Formula & Space group & System & Theory & Remark & Defect formation energy at mid-gap [eV] \\
\hline
Ca$_{3}$OSi & Imma, no. 74 & vacant Ca site ($\mathrm{Va_{Ca}}$), 8g site at (0.25, 0.52, 0.25), under growth conditions most favorable to the defect & r2SCAN with HSE06 band edges & - & 0.88 \\
CaMg$_{3}$N$_{4}$Si & I4$_{1}$/a, no. 88 & vacant N site ($\mathrm{Va_{N}}$), 16f position, fractional coordinates 0.1, 0.42, 0.45, synthesis conditions most favouring the defect & r2SCAN with HSE06 band edges & further charges may be stable & 0.92 \\
CuS$_{2}$Sc & P3m1, no. 156 & Sc-on-Cu antisite ($\mathrm{Sc_{Cu}}$), under the most favorable growth conditions for the defect & r2SCAN with HSE06 band edges & further charges may be stable & 2.13 \\
FrO$_{8}$ScSe$_{2}$ & P$\bar{3}$, no. 147 & substitutional F impurity at the O site ($\mathrm{F_{O}}$), 2d site at fractional coordinates 1/3, 2/3, 0.13, in equilibrium with the competing phases the host would decompose into & r2SCAN with HSE06 band edges & - & 1.25 \\